[SOGGA11] BaSr5Si2O10 (Fmm2), -1.2% biaxial strain in the (001) plane: mean electronic relative permittivity = 3.555, long-wavelength refractive index (mean over directions) = 1.885
[r2SCAN with HSE06 band edges] Nb3Au2 on AlGaN2(10-10) (remark: this method failed its lab check): electron barrier = 0.67 eV, hole barrier = 3.51 eV
[r²SCAN] corundum-type V2O3(0001) surface, top layer V, then 3 O: moment within spheres of topmost atoms (V) = 0.80 μB
[HSE06 + spin-orbit coupling] ZnSe/Ge0.9375Sn0.0625 on Ge(110) (remark: this method failed a lab check: barrier for electrons): electron barrier from the first layer into the second = -0.137 eV
[HSE] rhombohedral NaRuBi2O6 (R3), V_Bi^{0} center (site 1 of 2), 30-atom cell: density of states within about 0.4 eV of the Fermi level = 0.365 states/eV per atom
[r²SCAN] monoclinic Rb2KPb2F7 (C2/m): quadrupole coupling size (K) = 4.23 MHz, highest NQR line (K) = 2.14 MHz, field gradient Vzz (Pb) = -10.1 ×10²¹ V/m², field gradient's asymmetry (Pb) = 0.03
[r²SCAN] V2MoRh3 (P4/mmm): unscreened plasma energy of free electrons = 6.68 eV, least unscreened plasma energy over polarisations = 5.66 eV, lowest plasmon = 10.40 eV, sunlight absorbed by an opaque piece = 32 %, daylight through a 10 nm film = 9 %, width of hyperbolic range = 0.00 eV
[r2SCAN+rVV10 with HSE06 band edges] cubic C(110) covered by cubic ZrO2(110): valence offset (film less substrate) = -3.09 eV, conduction offset (film less substrate) = -3.40 eV
[r²SCAN] hexagonal HfTi2 (P-62m): plasma frequency = 2.81 eV, rms Fermi velocity = 2.74 ×10⁵ m/s, resistivity times mean free path = 18.8 ×10⁻¹⁶ Ω m², lowest plasma frequency = 2.72 eV, highest plasma frequency = 2.97 eV, resistivity times mean free path along best axis = 15.0 ×10⁻¹⁶ Ω m²
[r²SCAN] rhombohedral Mg3ZnO4 (R-3m): electronic permittivity = 3.34, ionic permittivity = 9.20, refractive index = 1.83, birefringence = 0.016, reflectance below the gap = 0.086, electronic polarisability = 7.86 Å³ per formula unit
[r2SCAN+rVV10] rhombohedral Li2VCl6 (R-3): energy of formation = -1.76 eV/atom
[r2SCAN+rVV10] CsTlBr4 (P212121): gap slope with pressure = -185 meV/GPa, calculated gap slope with log volume = 2.16 eV, calculated least direct gap slope with log volume = 2.16 eV, hydrostatic bulk modulus = 11.7 GPa
[r2SCAN+rVV10] monoclinic La6Si2SbTe3 (C2/m): field gradient Vzz (Si) = 0.38 ×10²¹ V/m², field gradient's asymmetry (Si) = 0.19, field gradient Vzz (Sb) = 2.23 ×10²¹ V/m², field gradient's asymmetry (Sb) = 0.23, quadrupole coupling size (Sb) = 29.3 MHz, highest NQR line (Sb) = 8.69 MHz
[r2SCAN+rVV10] orthorhombic NiCo2Cu2Al (Imm2), on the lattice of IrCo2Cu2Al: net moment = 0.64 μB/atom
[r²SCAN] ZrNiBi (F-43m): nearest neighbours (Ni–Bi) = 2.70 Å, nearest neighbours (Zr–Ni) = 2.70 Å
[r²SCAN] Mg3ScAlN4 (Pna21): net moment = 0.00 μB/atom
[SevenNet-l3i5+D3(BJ) (machine-learned potential)] Sr4ZnCdBi4 (Cm) (remark: doubtful: it relaxed to a cell whose proportions differ from the given one's by over 8%): volume = 32.8 Å³/atom
[r2SCAN with HSE06 band edges] tetragonal MgAl2SiN4 (I-42m), Sc_Mg center (remark: further charges may be stable): zero phonon line (hole capture at charge 0) = 4.05 eV, relaxation energy (hole capture at charge 0) = 0.73 eV, mean phonon energy (hole capture at charge 0) = 81 meV, lower bound on the Huang Rhys factor (hole capture at charge 0) = 8.9, classical barrier to nonradiative capture (hole capture at charge 0) = 3.80 eV, emission peak if radiative (hole capture at charge 0) = 3.32 eV
[r2SCAN+rVV10] alpha-YSF: shear modulus = 64 GPa, Young's modulus = 162 GPa
[r2SCAN shifted to the HSE06 gap] tetragonal MgGaAlO4 (P4122): onset of direct absorption at 1 per μm = 6.07 eV, calculated onset above band gap = 0.17 eV, onset of direct absorption at 10 per μm = 6.66 eV, direct absorption at 589 nm = 0.00 per μm, efficiency of an ideal solar cell 0.5 μm thick by direct absorption = 0.0 %
[r2SCAN+U] Zn2MnO4 (P4322), at 300 K: median free path (heat carriers) = 170 nm, median speed (heat carriers) = 3.6 km/s, median lifetime (heat carriers) = 41 ps
[r²SCAN] tetragonal NdZnSbO (P4/nmm), at 300 K: frequency below which heat is carried in 100 nm grains (50%) = 68 cm-1, frequency below which heat is carried in 100 nm grains (90%) = 365 cm-1
[r²SCAN] monoclinic Hf3Ta4NbC8 (P2/m), B_C center (next to 3 Hf, 1 Nb and 2 Ta), 1 in 16: density of states within about 0.4 eV of the Fermi level = 0.252 states/eV per atom
[HSE06 + spin-orbit coupling] rhombohedral CdAlSbS (R3m), holes: highest power factor over relaxation time (with a coefficient of at least 100 microvolt per K, 900 K) = 18 ×10¹⁰ W/(m K² s)
[GGA-PBEsol] tetragonal Zr2AuAg (I4/mmm): phonon-limited resistivity at 300 K = 20.7 μΩ cm
[PET-OMAD-S (machine-learned potential)] Ca2Rh2Ag (Immm): energy of formation = -0.25 eV/atom
[r2SCAN+SOC] Rb4MgP2 (R-3m): volume = 41.2 Å³/atom
[r2SCAN+rVV10] monoclinic CuSe2Cl (P21/c): gap slope with pressure = -69.5 meV/GPa, calculated gap slope with log volume = 1.47 eV, calculated least direct gap slope with log volume = 0.46 eV, hydrostatic bulk modulus = 21.2 GPa
[r2SCAN+D3(BJ)] AlGaSnI6 (R3) (remark: without LO-TO splitting): top optical phonon = 375 cm-1
[r²SCAN] α′-Ag3In (Pm-3m): elastic constant (C11) = 98.6 GPa, elastic constant (C12) = 88.2 GPa, elastic constant (C44) = 40.8 GPa
[r²SCAN] orthorhombic Ca3Sn2O7 (Cmc21): highest phonon frequency = 715 cm-1, mean phonon frequency = 330 cm-1, Debye temperature of the mean phonon frequency = 634 K, widest phonon gap = 53 cm-1, zero point energy = 61.4 meV/atom, isochoric specific heat at 298 K = 0.506 J/(g K)
[r2SCAN+rVV10] Nb2NiSe2S4 (C2/m): layer thickness between outermost nuclei = 3.53 Å, layer spacing in the crystal = 5.99 Å, shortest contact between layers = 3.41 Å